DFT results

## hexagonal ordered Mo0.5W0.5S2 in P-6m2, no. 187
PBE+D3(BJ) results
unit cell volume: 104.0 Å³
number of atoms in the cell: 6

## Ni2AlO4 in Fd-3m
r2SCAN+U results
unit cell volume (56 atoms): 536.5 Å³
volume per atom: 9.580 Å³

## trigonal Ag1 Sn2 Te3 in P-3m1, no. 164
r2SCAN+rVV10 results
unit cell volume: 171.7 Å³
number of formula units Z: 1

## FeGa3 in P42/mnm
GGA-PBEsol results
unit cell volume: 246.3 Å³
number of formula units Z: 4

## monoclinic Cl1 O8 P1 Si2 Y4 in P2_1/m, no. 11
r2SCAN meta-GGA results
unit cell volume: 449.3 Å³
number of atoms in the cell: 32

## orthorhombic As1 Ga1 In1 Sb1 in Pmm2, no. 25
GGA-PBEsol results
unit cell volume: 113.4 Å³
number of formula units Z: 1

## YV2SbO6 in R3
PBE+U results
unit cell volume (hexagonal axes): 377.7 Å³
number of atoms in the cell: 30

## SrRh2H8 in Cmmm
r2SCAN meta-GGA results
unit cell volume: 177.3 Å³
number of atoms in the cell: 22
volume per atom: 8.060 Å³

## tetragonal Ce1 K1 O6 Ru2 in P4/mmm, no. 123
GGA-PBEsol results
unit cell volume: 117.8 Å³
number of formula units Z: 1

## hexagonal Mo1 Se4 W1 in P-6m2, no. 187
optB88-vdW results
unit cell volume: 126.7 Å³
number of formula units Z: 1

## trigonal Al2 Co1 in P-3m1, no. 164
SevenNet-0 (machine-learned potential) results
unit cell volume: 41.02 Å³
number of atoms in the cell: 3

## monoclinic As3 La6 S1 Se2 in C2/m, no. 12
r2SCAN+rVV10 results
unit cell volume (24 atoms): 679.4 Å³
volume per atom: 28.31 Å³